Na4CoPd3O8 in C2/m by r²SCAN+SOC => MAE/V 0.27 MJ/m³, magnetic anisotropy energy (MAE) 0.31 meV per magnetic atom, total spin magnetisation (μ₀M_spin) 0.06 T